Computed values

Within r2SCAN, ZnGa8Al2 (space group P4/mmm) is found to have an unsigned quadrupole coupling constant (QCC) of Al of 0.232 MHz and a frequency of the uppermost Al NQR line of 0.070 MHz.
BaCa$_{2}$Pt$_{9}$ (space group R$\bar{3}$m, no. 166) was studied in r2SCAN, where its unsigned quadrupole coupling constant (QCC) of Ca equals 0.388 MHz and its frequency of the uppermost Ca NQR line equals 0.083 MHz.
NiPtZn$_{2}$ (space group Pmmn, no. 59) was studied in r2SCAN, where its unsigned quadrupole coupling constant (QCC) of Zn equals 2.40 MHz and its frequency of the uppermost Zn NQR line equals 0.720 MHz.
Ra$_{2}$CdO$_{2}$Cl$_{2}$ (space group C2/m, no. 12) was studied in r²SCAN+rVV10, where its unsigned quadrupole coupling constant (QCC) of O equals 5.20 MHz, its frequency of the uppermost O NQR line equals 1.56 MHz, its Cl-site V$_{zz}$ equals 0.95 ×10²¹ V/m², its η of the EFG at Cl equals 0.73, its unsigned quadrupole coupling constant (QCC) of Cl equals 1.87 MHz and its frequency of the uppermost Cl NQR line equals 1.02 MHz.
Sr$_{2}$Cu$_{6}$GaAl (space group R$\bar{3}$m, no. 166) was studied in r2SCAN, where its unsigned quadrupole coupling constant (QCC) of Cu equals 20.2 MHz, its frequency of the uppermost Cu NQR line equals 10.8 MHz, its Ga-site V$_{zz}$ equals 7.75 ×10²¹ V/m², its η of the EFG at Ga equals 0.00, its unsigned quadrupole coupling constant (QCC) of Ga equals 32.1 MHz and its frequency of the uppermost Ga NQR line equals 16.0 MHz.
NaInAs$_{2}$O$_{7}$ (space group C2/c, no. 15) was studied in r2SCAN, where its unsigned quadrupole coupling constant (QCC) of In equals 53.4 MHz and its frequency of the uppermost In NQR line equals 8.67 MHz.
Within r²SCAN+rVV10, caesium auride oxide (space group P6$_{3}$/mmc, no. 194) is found to have an unsigned quadrupole coupling constant (QCC) of O of 0.953 MHz and a frequency of the uppermost O NQR line of 0.286 MHz.
Within r2SCAN, LiZn(CO$_{3}$)(OH) (space group Pmn2$_{1}$, no. 31) is found to have an unsigned quadrupole coupling constant (QCC) of Zn of 9.40 MHz, a frequency of the uppermost Zn NQR line of 2.70 MHz, a H-site V$_{zz}$ of 3.52 ×10²¹ V/m², a η of the EFG at H of 0.03, an unsigned quadrupole coupling constant (QCC) of H of 0.243 MHz and a frequency of the uppermost H NQR line of 0.184 MHz.
Within r2SCAN, Mg2CuZn3 (space group R-3m) is found to have an unsigned quadrupole coupling constant (QCC) of Cu of 8.46 MHz, a frequency of the uppermost Cu NQR line of 4.23 MHz, a Zn-site V$_{zz}$ of -3.41 ×10²¹ V/m², a η of the EFG at Zn of 0.19, an unsigned quadrupole coupling constant (QCC) of Zn of 10.1 MHz and a frequency of the uppermost Zn NQR line of 2.99 MHz.
Within r2SCAN, CaMg14ZnO16 (space group Pmmm) is found to have an unsigned quadrupole coupling constant (QCC) of Zn of 17.0 MHz and a frequency of the uppermost Zn NQR line of 4.98 MHz.
Within r2SCAN, Sc$_{4}$AsS$_{4}$ (space group I4/m, no. 87) is found to have an unsigned quadrupole coupling constant (QCC) of As of 65.5 MHz, a frequency of the uppermost As NQR line of 32.7 MHz, a S-site V$_{zz}$ of -2.17 ×10²¹ V/m², a η of the EFG at S of 0.07, an unsigned quadrupole coupling constant (QCC) of S of 3.64 MHz and a frequency of the uppermost S NQR line of 1.82 MHz.
Within r²SCAN+rVV10, ThOBr (space group R$\bar{3}$m, no. 166) is found to have an unsigned quadrupole coupling constant (QCC) of O of 0.541 MHz, a frequency of the uppermost O NQR line of 0.162 MHz, a Br-site V$_{zz}$ of 1.64 ×10²¹ V/m², a η of the EFG at Br of 0.00, an unsigned quadrupole coupling constant (QCC) of Br of 12.2 MHz and a frequency of the uppermost Br NQR line of 6.11 MHz.